Computed values

| Compound | Space group | System | experiment | Method | Remark | Result |
|---|---|---|---|---|---|---|
| orthorhombic Mo4N3 | Imm2, no. 44 | - | - | r2SCAN | - | formation energy -0.46 eV/atom |
| α-CaB2H8 | Fddd, no. 70 | neutral hydrogen vacancy (site 1 of 2), 44-atom cell | - | PBEsol | - | calculated widest gap near the Fermi level 2.427 eV; calculated gap between filled and empty levels 1.176 eV |
| Mg3Pd2In4 | C2/m | - | - | r2SCAN | - | states at the Fermi level 0.33 per eV per atom |
| rhombohedral NaTl2SbO6 | R3, no. 146 | - | - | r2SCAN | - | quadrupole coupling size (Sb) 9.96 MHz; highest NQR line (Sb) 2.99 MHz |
| tetragonal Co14Cu | P42/mnm, no. 136 | (110) surface | - | r2SCAN | - | surface energy 2.32 J/m2 |
| BiMo2O7(O3) | P21/m | (20-1) surface | - | r2SCAN+rVV10 | - | surface energy 0.31 J/m2 |
| cubic BiRhSe | P213, no. 198 | chlorine-for-selenium substitution | - | DD-RSH-CAM | further charges may be stable | transition level above valence band (+1/0) 0.50 eV; transition level below conduction band (+1/0) 0.02 eV |
| trigonal SrPt6B4 | P-3m1, no. 164 | - | - | r2SCAN | - | width of hyperbolic range 0.00 eV; mean interband ε2 from 800 to 2500 nm 14 |
| monoclinic benzene (C6H6) | - | -1.5% biaxial strain in the (001) plane | - | r2SCAN+D3(BJ) | doubtful | hole mass (harmonic mean over directions) 2.366 m_e |
| In(001) grown on Nb3Pt(100) | - | - | - | r2SCAN+rVV10 | - | work of separation 2.76 J/m²; shortest distance across 2.71 Å; contact potential 0.0657 eV |
| monoclinic zirconium oxide | P21/c, no. 14 | complex formed by a titanium-for-zirconium substitution and an oxygen interstitial | - | HSE06 | - | metastable transition level above valence band (0/-1) 2.74 eV; metastable transition level below conduction band (0/-1) 2.47 eV; metastable transition level above valence band (-1/-2) 1.98 eV; metastable transition level below conduction band (-1/-2) 3.23 eV |
| monoclinic Ca5Sb2 | C2/c, no. 15 | - | - | r2SCAN+rVV10 | - | log moment slope with log volume 0.00; hydrostatic bulk modulus 28.7 GPa |
| thortveitite-type indium digermanate | - | +3% shear strain between [001] and [010] | - | r2SCAN | - | hole mass (harmonic mean over directions) 1.343 m_e; energy relative to the unstrained cell 2.462 meV/atom; shear stress 2.020 GPa |
| Li2CeThTe4 | P2/m | - | - | r2SCAN+rVV10 | - | states at the Fermi level 0.55 per eV per atom |
| hexagonal Ca2CuAl3 | P63/mmc, no. 194 | - | - | r2SCAN | metallic, and in good metals electrons carry most of the heat | electronic thermal conductivity by Wiedemann Franz at 300 K 33 W/(m K); bulk over shear modulus 1.32; longitudinal sound speed 6.42 km/s; transverse sound speed 3.94 km/s; mean sound speed 4.35 km/s; Debye temperature 478 K; minimum lattice thermal conductivity 1.1 W/(m K) |
| orthorhombic Sc2VRu3 | Cmmm, no. 65 | - | - | r2SCAN | - | states at the Fermi level 0.31 per eV per atom |
| orthorhombic CuGaTeS | I212121, no. 24 | at 600 K | - | r2SCAN | - | frequency below which heat is carried in 100 nm grains (50%) 42 cm-1; frequency below which heat is carried in 100 nm grains (90%) 72 cm-1 |
| trigonal W3SSe5 | P3m1, no. 156 | - | - | EV93 | - | density of states within about 0.2 eV of the Fermi level 0.404 states/eV per atom |
| ScTi2Zn3 | P4/mmm | - | - | r2SCAN | - | electrons per atom (filled shells, Sc 3d) 2.2; band centre from the Fermi level (filled shells, Sc 3d) -1.63 eV; electrons per atom (filled shells, Ti 3d) 3.2; band centre from the Fermi level (filled shells, Ti 3d) -1.48 eV; electrons per atom (filled shells, Zn 3d) 9.9; band centre from the Fermi level (filled shells, Zn 3d) -7.32 eV |
| orthorhombic MgRhPt | Imma, no. 74 | - | - | r2SCAN | - | mean interband ε2 from 800 to 2500 nm 61 |
| BaRhIrCu | R3m | - | - | r2SCAN | - | electrons per atom (filled shells, Cu 3d) 9.7; band centre from the Fermi level (filled shells, Cu 3d) -2.90 eV |
| tetragonal TiSnO4 | I-4m2, no. 119 | +1.5% biaxial strain in the (001) plane | - | PBEsol | - | lowest optical phonon at the zone centre (negative if imaginary) 38.12 cm⁻¹ |
| triclinic Y5Co2O12 | P1, no. 1 | - | - | r2SCAN+U | - | bulk modulus 167 GPa |
| trigonal Ba3CaFe2O9 | P-3m1, no. 164 | - | - | HISS | - | volume 12.9 Å³/atom |
| rhombohedral ordered In0.4Ga0.6As0.2Sb0.8 | R3m, no. 160 | - | - | PBEsol | - | lowest optical phonon at the zone centre (negative if imaginary) 28.04 cm⁻¹; mean lattice thermal conductivity at 300 K 10.67 W/(m K); lattice thermal conductivity across the c axis at 300 K 11.82 W/(m K); mean lattice thermal conductivity at 300 K with a single isotope of each element 10.76 W/(m K) |
| orthorhombic lanthanum dititanate | Cmc21, no. 36 | - | La2Ti2O7 (P21): optical gap 4.0 eV; La2Ti2O7 (monoclinic perovskite, P21): band gap 3.8 eV | HSE06 | - | calculated least direct gap 4.62 eV; calculated band gap with spin-orbit coupling 4.44 eV |
| tetragonal Sr3Zn2In | P4/mmm, no. 123 | - | - | r2SCAN | - | colour CIELAB (L*) 83; colour CIELAB (a*) -1; colour CIELAB (b*) 1; colour CIELAB (C*) 1 |
| monolayer TiS3 on ZrSiTe | - | - | - | r2SCAN+rVV10 | - | unrelaxed work of separation 0.293 J/m²; spacing 3.49 Å; work function of the contact 4.895 eV; change of vacuum level on adding the sheet 0.192 eV |
| hexagonal Zr5Ge3 | P63/mcm, no. 193 | spin-orbit: if heavy | - | r2SCAN | - | phonon-limited resistivity at 300 K along the best direction in r2SCAN, with any correction for spin-orbit coupling 26.53 μΩ cm; ratio of the highest to the lowest resistivity by direction in r2SCAN, with any correction for spin-orbit coupling 2.28; phonon-limited resistivity at 77 K by Ziman's formula in r2SCAN, with any correction for spin-orbit coupling 6.23 μΩ cm; rise of the phonon-limited resistivity with temperature at 300 K in r2SCAN, with any correction for spin-orbit coupling 0.365 % per K; Drude lifetime of the electrons at 300 K in r2SCAN, with any correction for spin-orbit coupling 14.9 fs; plasma energy in r2SCAN, with any correction for spin-orbit coupling 2.79 eV |
| tetragonal La2YSn | P4/mmm, no. 123 | - | - | r2SCAN | - | nearest neighbours (La–La) 3.43 Å; nearest neighbours (Y–Sn) 3.43 Å |
| ZrSe1.5S1.5 | P21/m | random alloy | - | r2SCAN+rVV10 | - | formation energy -1.33 eV/atom |
| monoclinic C19H12INO | P21, no. 4 | - | - | r2SCAN+rVV10 | - | mean Bader basin volume (C) 10.8 Å³; mean Bader basin volume (H) 6.5 Å³; mean Bader basin volume (O) 16.6 Å³; mean Bader basin volume (N) 9.5 Å³; mean Bader basin volume (I) 45.8 Å³ |